ZrSn2S6 (P21/m)
functional: r2SCAN
ε∞: 6.64
min. optical phonon freq.: 25 cm^-1
highest zone-centre phonon wavenumber with the longitudinal-optical (LO) correction: 354 cm^-1
refractive index for light polarised along the slowest principal axis: 2.81
max. principal BEC of Zr: 6.95 e

KNaTiO3 (C2/c)
functional: r2SCAN
ε∞: 3.12
min. optical phonon freq.: 72 cm^-1
highest zone-centre phonon wavenumber with the longitudinal-optical (LO) correction: 866 cm^-1
polar coupling factor 1/ε(∞) − 1/ε(0): 0.225

2H-molybdenum disulphide
functional: r2SCAN
ε∞: 11.69
observed: electronic permittivity = 6.25 (2H, single crystal, along c, 298 K, infrared reflectance)

Te3O5F2 (P21)
functional: r2SCAN
ε∞: 4.07